DFT results

r2SCAN gives ScPd12Bi3 [P4/mmm] a DOS(E_F) of 0.55 per eV per atom.

r2SCAN predicts that V6RhAl [Pm-3, cubic] has a DOS(E_F) of 0.92 per eV per atom.

r2SCAN predicts that Pu5Pb4 [P63/mcm, hexagonal] has a DOS(E_F) of 1.26 per eV per atom.

r2SCAN gives Ba2NiAsN [P4/mmm, tetragonal] a DOS(E_F) of 0.32 per eV per atom.

r2SCAN predicts that CrB-type strontium monogermanide has a DOS(E_F) of 0.26 per eV per atom.

r2SCAN predicts that Ti5Mo4Pd [P4/mmm, tetragonal] has a DOS(E_F) of 1.28 per eV per atom.

r2SCAN gives BaRh2Al5 [Immm, orthorhombic] a DOS(E_F) of 0.43 per eV per atom.

r2SCAN predicts that AgTi6S12 [C2/m, monoclinic] has a DOS(E_F) of 0.36 per eV per atom.

r2SCAN predicts that ScMn6GaSn5 [P-6m2, hexagonal] has a DOS(E_F) of 0.61 per eV per atom.

r2SCAN predicts that SmMgIn [P-62m, hexagonal] has a DOS(E_F) of 0.13 per eV per atom.

r²SCAN+rVV10 predicts that LaEuBr4 [C2/c, monoclinic] has a DOS(E_F) of 0.13 per eV per atom.

r2SCAN predicts that CrRh6Cu [P4/mmm, tetragonal] has a DOS(E_F) of 1.02 per eV per atom.

r2SCAN gives Ca2RhSn8 [P4/mmm] a DOS(E_F) of 0.25 per eV per atom.

r2SCAN gives ordered MnNiGe0.5Si0.5 [Pmc21, orthorhombic] a DOS(E_F) of 0.33 per eV per atom.

r2SCAN predicts that Ni3In2Sn [P6/mmm, hexagonal] has a DOS(E_F) of 0.59 per eV per atom.

r2SCAN predicts that TaCoPd2 [Amm2, orthorhombic] has a DOS(E_F) of 0.51 per eV per atom.

r2SCAN predicts that Ca2Cu7Al [P-4m2, tetragonal] has a DOS(E_F) of 0.41 per eV per atom.

r2SCAN predicts that Sc3Mg2Pd2 [C2/m, monoclinic] has a DOS(E_F) of 0.72 per eV per atom.

r2SCAN gives V2Ru3Ir [P2/m, monoclinic] a DOS(E_F) of 0.77 per eV per atom.

r2SCAN predicts that Sc5CSe4 [I4/m, tetragonal] has a DOS(E_F) of 0.45 per eV per atom.

r2SCAN predicts that YNi3Al2 [P6/mmm, hexagonal] has a DOS(E_F) of 0.49 per eV per atom.

r2SCAN gives Mg3Ir5B2 [P4/mbm] a DOS(E_F) of 0.29 per eV per atom.

r2SCAN predicts that Y6Ni2Te [Immm] has a DOS(E_F) of 0.78 per eV per atom.

r2SCAN predicts that TmRu3B2 [P6/mmm, hexagonal] has a DOS(E_F) of 0.59 per eV per atom.

r2SCAN predicts that PbNb2F11 [Ibam] has a DOS(E_F) of 0.10 per eV per atom.

r2SCAN gives CeZn2 [Imma] a DOS(E_F) of 1.04 per eV per atom.

r²SCAN+rVV10 gives SrIn2NpCl8 [P2/m] a DOS(E_F) of 0.32 per eV per atom.

r2SCAN predicts that Rh3Ga [Pmmn] has a DOS(E_F) of 0.80 per eV per atom.

r2SCAN predicts that Fe2Pd5Cu [I4/mmm, tetragonal] has a DOS(E_F) of 0.33 per eV per atom.

r2SCAN predicts that TaCrIr2 [I4/mmm, tetragonal] has a DOS(E_F) of 0.68 per eV per atom.

r2SCAN gives Ca2Pt4Ga3As [P-4m2] a DOS(E_F) of 0.29 per eV per atom.

r2SCAN gives Rb5Tl9 [P-62m, hexagonal] a DOS(E_F) of 0.44 per eV per atom.